Computed values

Cd(0001)/rock salt-type CaO(001) interface
functional: r2SCAN+rVV10 with HSE06 band edges
E_c − E_F at the interface: 2.85 eV

Pd2Au4In3, (001) film, about 8 Å thick (on the ordered crystal's own axes), with Sn for the outermost In
functional: sX-LDA
work function: 4.70 eV

ZrNiIr (No. 194)
functional: DFT-r2SCAN
calculated VBM–CBM gap: 0.00 eV

Mg2Cd2Zn2TeSe5 (No. 6)
functional: DFT-r2SCAN
volume: 27.0 Å³ per atom

Rb3Ti2Br9 (Cmc21)
functional: r2SCAN+U+rVV10
formation energy from the elements: -1.72 eV per atom
observed: Rb3Ti2Br9 (phase not stated): formation enthalpy = -606.4 kcal/mol

rutile-type MgH2
functional: DFT-r2SCAN
frequency of the highest phonon mode: 1517 1/cm
phonon band center: 757 1/cm
Debye temperature θ_D from the average phonon frequency: 1451 K
width of the widest forbidden frequency range between phonon bands: 54 1/cm
zero-point energy: 140.7 meV/atom
gravimetric heat capacity at constant volume (298 K): 1.30 J/g·K

Sr2CaIrO6 (P21/c)
functional: DFT-r2SCAN
CBM effective mass: 1.20 m_e

Pb6SSe3Te2 (No. 25)
functional: SevenNet-0 (machine-learned potential)
lowest ω_opt(Γ) (< 0 if imaginary): -61.90 1/cm

Cu2PdTe6 (No. 162)
functional: r2SCAN+rVV10
C11: 120 GPa
C12: 45.2 GPa
C13: 54.9 GPa
C33: 101 GPa
C44: 20.9 GPa
C15: 10.5 GPa

K3La2PrS6 (No. 12)
functional: r2SCAN+rVV10
b-axis electron effective mass: 0.58 m_e
effective electron mass at 11° to the ab-plane normal: 0.65 m_e
m_e* at 11° from a: 0.74 m_e

SbTeSe3 (No. 11), at 6 GPa
functional: WC
density of electronic states g(E) within roughly 0.2 eV on either side of the Fermi level: 0.171 states/eV per atom

ScZn2 (No. 74)
functional: DFT-r2SCAN
ħω_p (intraband, unscreened): 4.61 eV
lowest of the three principal unscreened plasma energies: 4.11 eV
lowest plasmon frequency: 13.82 eV
−Re(ε)/Im(ε) at a wavelength of 633 nm: 0.55
solar absorptance at zero transmittance: 40 %
luminous transmittance T_lum for a 10 nm thin film: 41 %

amorphous 48SnO2-34ZnO-18WO3 (mol%)
functional: r2SCAN+rVV10
remark: a learned potential made the glass
constant-volume specific heat (harmonic approximation, 100 K): 0.170 J/g·K
constant-volume specific heat (harmonic approximation, 150 K): 0.245 J/g·K
constant-volume specific heat (harmonic approximation, 200 K): 0.303 J/g·K
constant-volume specific heat (harmonic approximation, 250 K): 0.346 J/g·K
constant-volume specific heat (harmonic approximation, 300 K): 0.378 J/g·K
constant-volume specific heat (harmonic approximation, 400 K): 0.420 J/g·K

Sc3CoIn2 (No. 123)
functional: MACE-MPA-0 (machine-learned potential)
lowest ω_opt(Γ) (< 0 if imaginary): 64.91 1/cm

C2H2BrN3 (No. 61)
functional: r2SCAN+rVV10
number of electrons in occupied 4p states per Br atom: 5.0
bromine 4p band centre (filled states only, valence band top at zero): -2.08 eV

CsLaS2 (No. 166)
functional: r2SCAN+rVV10
C11: 76.1 GPa
C12: 24.4 GPa
C13: 25.8 GPa
C33: 70.8 GPa
C44: 22.7 GPa
C14: 8.9 GPa